{"compound": "hexagonal Te2Se", "space_group": "P63mc, No. 186", "system": "under 1.5 GPa pressure", "method": "BEEF-vdW", "lowest zone-centre optic mode frequency (negative when imaginary) [1/cm]": 23.22}
{"compound": "CdSiO3", "space_group": "Ibam", "lab value": "CdSiO3 (orthorhombic): refractive index = 1.739 (at 589 nm, single value listed)", "method": "r²SCAN", "lowest zone-centre optic mode frequency (negative when imaginary) [1/cm]": -54.20, "relative permittivity εr (electronic contribution, averaged over directions)": 3.065, "directionally averaged long-wavelength refractive index": 1.751}
{"compound": "tetragonal GaIr2Ti", "space_group": "P4/mmm, No. 123", "method": "GGA-PBEsol", "lowest zone-centre optic mode frequency (negative when imaginary) [1/cm]": 72.45}
{"compound": "LaAlB2O6", "space_group": "R-3", "method": "SevenNet-0 (machine-learned potential)", "lowest zone-centre optic mode frequency (negative when imaginary) [1/cm]": 115.0}